First-principles data

| crystal | symmetry | theory | cohesive energy E_coh from ACFDT-RPA [eV atom⁻¹] | E_f (RPA) [eV atom⁻¹] |
|---|---|---|---|---|
| Sr3AlO4F | I4/mcm, No. 140 | the RPA on formation and cohesion (on r²SCAN's orbitals) | 5.43 | -3.39 |